Simulation summary

## melt-quenched amorphous SiO2, Si-site Zr (ZrSi), mean across sites
r²SCAN results
remark: the same calculation in HSE06 failed its lab check; a learned potential made the glass
transition level above valence band (0/-1): 6.16 eV

## Ca2NiN2 (I4/mmm), (101) surface, ending in Ca over N, from the bulk band edges
HSE results
surface electron affinity: 0.57 eV

## In1 N1 Sc2 Ti1 (P4/mmm)
r²SCAN results
permittivity at 633 nm (ε1): 13
permittivity at 633 nm (ε2): 19

## Al1 Ni1 P1 (F-43m)
r²SCAN results
volume: 13.3 Å³ per atom

## Bi2Te3 (C2/m)
r2SCAN+rVV10 results
mean electron mass: 0.15 electron masses
lab value: Bi2Te3 (tetradymite, R-3m): electron mass 0.58 m_e (density-of-states)

## ordered SnTe0.2S0.8 (C2/m), conduction electrons
r2SCAN with spin–orbit coupling results
remark: The undoped crystal's own electrons and holes change the coefficient by 10 μV/K or more up to 10¹⁹ per cm³ at 300 K, up to 10²⁰ at 600 K and up to 10²⁰ at 900 K, and the second set's often at heavier doping and lower temperature too. Those values, of which some even have their sign reversed, hang on the gap, and on giving electrons and holes the same relaxation time. r2SCAN can close a real gap. HSE06 gives these bands no gap
Seebeck coefficient at 900 K (doping 1e+20 per cm³): -148 μV/K
Seebeck coefficient at 900 K (doping 1e+21 per cm³): -83 μV/K

## BaSn4(PO4)6 (R-3)
r²SCAN results
distance to the next valence band: 0.00 eV

## Cd1 Cr1 S4 Sn1 (Imma)
r²SCAN results
resistivity times mean free path along worst axis: 48.9 ×10⁻¹⁶ Ω m²
spin polarisation of current: 4 %

## Am1 Ba3 Mn1 S6 (R-3c)
r2SCAN+rVV10 results
site moments (Mn): 3.81 μB
site moments (Am): 5.86 μB
site moments (S): -0.06 μB

## Fe1 Ge1 O6 Sb1 (P4_2nm)
r2SCAN+U results
Curie Weiss temperature: -76 K

## Rb2KAg3As2 (R-3m)
HSE results
calculated least direct gap: 1.92 eV
calculated band gap with spin-orbit coupling: 1.84 eV

## As1 Ga1 Mg2 N4 (Pmn2_1)
DFT-LDA results
energy of formation: -0.87 eV per atom

## CuAl (P21/m)
r²SCAN results
electron phonon coupling lambda: 0.23
three lowest branches share of lambda: 27 %
superconducting temperature: 0.00 K
superconducting temperature anisotropic: 0.00 K
Sommerfeld coefficient with phonon enhancement: 1.2 mJ/(K² mol of formula units)
states of both spins at Fermi level: 0.21 per eV per atom

## Ca2 Mn1 Np1 O6 (R-3)
r2SCAN+U results
volume: 13.3 Å³ per atom

## Cd1 Hg1 S4 Zn2 (P-42m)
PET-OMat-S+D3(BJ) (machine-learned potential) results
bulk modulus: 66 GPa

## Br5 Cl1 Cs2 Pa1 (I4mm)
r2SCAN+rVV10 results
net moment: 0.11 μB per atom